Simulation summary

Al$_5$InP$_6$ (#21) was studied in GFN1-xTB (tight binding), where its cell volume (Z = 2) equals 535.2 Å³ and its volume per atom equals 22.30 Å³.

Within r2SCAN, ZrGe2 (Cmcm) is found to have a volume of the conventional unit cell of 219.1 Å³ and a number of atoms in the cell of 12.

FeLiF$_5$ (#15) was studied in r²SCAN+U, where its volume of the unit cell equals 324.8 Å³ and its number of formula units Z equals 4.

Within SevenNet-0 (machine-learned potential), Mg$_2$SiTeSe$_3$ (#8) is found to have a volume of the unit cell (Z = 2) of 405.0 Å³.

Within PBEsol, Cu$_3$BS$_4$ (#121) is found to have a volume of the unit cell of 244.8 Å³ and a number of atoms in the cell of 16.

Within r2SCAN, Cu$_3$RuSi$_3$ (#2) is found to have a unit cell volume (Z = 10) of 897.4 Å³.

Within r2SCAN, InAlAsBi (Pm) is found to have a unit cell volume (Z = 2) of 240.5 Å³.

Within PBEsol, PbSiBi$_2$ (#160) is found to have a volume of the unit cell (hexagonal axes) of 405.7 Å³ and a number of atoms in the cell of 12.

Within r2SCAN, V$_3$BN (#63) is found to have a unit cell volume (20 atoms) of 198.0 Å³.

Within mBEEF, Ti2S (P63/mmc) is found to have a unit cell volume of 95.63 Å³, a number of atoms in the cell of 6 and a volume per atom of 15.94 Å³.

YFrTe$_2$ (#194) was studied in r2SCAN, where its unit cell volume (8 atoms) equals 325.2 Å³ and its volume per atom equals 40.65 Å³.

Within LDA, InSb$_3$SeTe$_5$ (#8) is found to have a unit cell volume (20 atoms) of 592.6 Å³.

Pu$_2$CsBr$_6$ (#12) was studied in r²SCAN+rVV10, where its unit-cell volume equals 746.3 Å³ and its number of atoms in the cell equals 18.

AuAgMg$_2$ (#225) was studied in PBEsol, where its cell volume equals 277.8 Å³ and its number of atoms in the cell equals 16.

Within PBEsol, Sc5Al3 (P63/mcm) is found to have a unit cell volume of 341.0 Å³ and a number of formula units Z of 2.

Ta4WGeC4 (P-6m2) was studied in r2SCAN, where its unit-cell volume (Z = 1) equals 121.1 Å³ and its volume per atom equals 12.11 Å³.